Sr4AlGe3 (space group Pmm2, no. 25) by DFT (r2SCAN) -> DOS(EF) 0.26 per eV per atom
half-Heusler YNiBi by HSE06 with spin–orbit coupling -> undoped Seebeck coefficient α at 300 K (scattering rate ∝ DOS) 284 μV K⁻¹, undoped Seebeck coefficient α at 600 K (scattering rate ∝ DOS) 165 μV K⁻¹, undoped Seebeck coefficient α at 900 K (scattering rate ∝ DOS) 121 μV K⁻¹
Mn2CoSn (space group Imm2, no. 44) by DFT (r2SCAN) -> average self-force constant of Mn 111 N/m, average self-force constant of Co 84 N/m, average self-force constant of Sn 154 N/m
Sr3Al2O6 (tristrontium aluminate) (space group I4/mmm, no. 139), evaluated at temperature T = 300 K by DFT (r2SCAN) -> lattice heat conductivity 8.9 W m⁻¹ K⁻¹, κ_lat without phonon-isotope scattering 9.0 W m⁻¹ K⁻¹, lattice thermal conductivity at a crystallite size of 100 nm 6.5 W m⁻¹ K⁻¹, lattice component of thermal diffusivity 3.6 mm²/s, volumetric heat capacity at constant volume 2.51 MJ/(m³ K), mode-heat-capacity-weighted average anharmonic linewidth as a percentage of frequency 1.8
NaMoO2(AsO4) (space group Pca21) by DFT (r2SCAN) -> heat of formation -1.84 eV per atom
In3Ga2P3As2 (space group Imm2, no. 44), (001) in-plane biaxial strain of -1% by DFT (PBEsol) -> lowest zone-centre optic mode frequency (negative when imaginary) 47.43 cm⁻¹
BaCa2SiO5 (space group P-42m, no. 111) by rigid-ion Morse (force field) -> average volume per atom 15.6 Å³ per atom
amorphous Sb22Ge20Se31Te27 by r2SCAN+rVV10 (remark: a learned potential made the glass) -> dens. 5.300 g cm⁻³, modulus of elasticity in tension 22.203 GPa, mean coordination number (MCN) 2.710, average bond length d_avg 2.663 Å, energy of formation -0.081 eV per atom
Te2Se (space group R3m, no. 160) by PET-MAD-S 1.6+D3(BJ) (machine-learned potential) -> lowest zone-centre optic mode frequency (negative when imaginary) 78.24 cm⁻¹, lattice thermal conductivity at 300 K, averaged over x, y and z 2.102 W m⁻¹ K⁻¹, κ_lat ⊥ c at 300 K 2.714 W m⁻¹ K⁻¹, c-axis component of the lattice thermal conductivity tensor at 300 K 0.877 W m⁻¹ K⁻¹, orientation-averaged phonon thermal conductivity at 300 K for isotopically pure material 2.113 W m⁻¹ K⁻¹
Mg2Pd3O8 (space group C2/m), (100) surface by r2SCAN+rVV10 -> surface ionization potential 7.90 eV
W3Te2Se2S2 (space group P3m1, no. 156) by r2SCAN+rVV10 -> n(Se 4p) per atom summed over filled states 4.2, occupied Se 4p band centre relative to the VBM -4.02 eV, n(S 3p) per atom summed over filled states 4.3, occupied S 3p band centre relative to the VBM -4.74 eV
KFe3Cl12 (space group R3c, no. 161) by r2SCAN+U+rVV10 -> Fe atomic magnetic moment μ(Fe) 3.73 Bohr magnetons
MnSiN2 (manganese silicon nitride) (space group Pna21, no. 33) by DFT (r2SCAN) -> formation energy relative to the convex hull 7 meV atom⁻¹, cohesive energy 5.41 eV per atom, crystallographic density Dx 4.31 g cm⁻³; vs measured: density = 4.22 g/cm³ (β-NaFeO2 type, directly measured, not X-ray)
Nb3Rh2Pd (space group P4/mmm, no. 123) by DFT (r2SCAN) -> bulk modulus 224 GPa
K2CeCu2S4 (space group C2/m) by DFT (r2SCAN) -> average electron effective mass 20.00 m₀
VRh4Zn2Ge (space group P4/mmm) by DFT (r2SCAN) -> EFG Vzz (Ge) -0.18 ×10²¹ V/m², asymmetry parameter of the electric field gradient at Ge 0.00, modulus of the germanium nuclear quadrupole coupling e²Qq/h 0.872 MHz, highest Ge NQR frequency 0.145 MHz
cubic NbN(100)/orthorhombic Cu2CdSiS4(010) stack by r2SCAN+rVV10 -> smallest cross-interface atomic separation 2.01 Å, interface dipole barrier -0.805 eV
CsReCl2F6 (space group P21/c, no. 14) by DFT (r2SCAN) -> modulus of the rhenium nuclear quadrupole coupling e²Qq/h 1429 MHz, highest Re NQR frequency 422 MHz, EFG Vzz (Cl) 55.5 ×10²¹ V/m², asymmetry parameter of the electric field gradient at Cl 0.04, modulus of the chlorine nuclear quadrupole coupling e²Qq/h 110 MHz, highest Cl NQR frequency 54.9 MHz
CsNaTiO3 (space group Cmcm, no. 63) by hybrid DFT (HSE06) -> heat of formation -2.50 eV per atom
Y4ZrSi (space group Pbcm) by DFT (r2SCAN) (remark: the magnetic order is undecided) -> maximum local magnetic moment 0.42 Bohr magnetons, net magnetization 0.00 T, absolute DOS spin polarization at EF 0.00 %, E(lowest non-FM order) − E(FM) -2 meV per magnetic atom
Zr4CuGa (space group I422, no. 97) by DFT (r2SCAN) (remark: metallic, and in good metals electrons carry most of the heat) -> electronic thermal conductivity κe at 300 K estimated using the Wiedemann-Franz law 7.4 W m⁻¹ K⁻¹, ratio of bulk to shear moduli (K/G) 3.09, longitudinal acoustic velocity 4.80 km/s, transverse sound velocity 2.28 km/s, average sound velocity 2.56 km/s, Debye characteristic temperature 283 K, minimal lattice thermal conductivity (k_min) 0.72 W m⁻¹ K⁻¹
Co3RhPd (space group Cmcm) by DFT (r2SCAN) -> computed bandgap 0.00 eV
Sn2GePb (space group I-42d), +0.75% uniaxial strain along [001] by TM -> mean density of states in a window of roughly ±0.2 eV centred on EF 0.102 states/eV per atom
SrCaSnPbTe4 (space group P2/m, no. 10), uniaxially strained by +2% along [010] by MVS -> directionally averaged hole effective mass (harmonic mean) 0.339 m₀